[r²SCAN+U+rVV10] monoclinic KTlCoI4 (P21/m): net magnetisation = 0.00 μB per formula unit
[r²SCAN+rVV10] monoclinic cesium chromium tribromide (CsCrBr3) (P21/c): net magnetisation = 0.00 μB per formula unit